Within r2SCAN meta-GGA, the (001) face of Magnéli phase tetravanadium heptoxide (O termination above V) is found to have a shift of the outer O atoms toward the vacuum, relative to the slab midplane of -0.05 Å.
Within r2SCAN meta-GGA, Ba6Pd3Ag in P21/m is found to have an average volume per atom of 39.4 Å3/atom.
monoclinic K2PdF4 (potassium tetrafluoropalladate(II)) in No. 12 was studied in r2SCAN meta-GGA, where its highest polar longitudinal optical phonon frequency equals 565 1/cm.
Within rSCAN, monoclinic InCsI2 in No. 15 (remark: doubtful: it includes the strain energy of another functional's geometry) is found to have a formation energy of -1.21 eV/atom.